Sr3ScCrO6 (R-3c) (temperature: 300, mass of: Cr, mass: 69.7) was studied in Boltzmann equation in PET-OMat, on a structure that the potential relaxed and DFT didn't, with Cr's mass set to 69.7, where its average fractional linewidth Γ/ω at T = 300 K from the ML-potential phonon BTE with a fictitious mass for one atomic species equals 1.84 %, its off-diagonal share of the phonon thermal conductivity at 300 K (BTE, machine-learned force field, mass of one atomic species changed) equals 10.28 %, its relative contribution of four-phonon processes to the scattering of heat-carrying modes at 300 K, from the Boltzmann transport equation with a machine-learned potential and one element's atomic mass modified equals 7.1 % and its mean free path Λ50 at which the normalized cumulative κ_lat reaches 0.5 (BTE with an ML potential, one element's mass modified, T = 300 K) equals 15.2 nm.